Calculated properties

PBEsol run on Y2Nb2CSi2 [C2/m], in the Y2Cr2CSi2 lattice finished: mean density of states in a window of roughly ±0.2 eV centred on EF = 0.710 states/eV per atom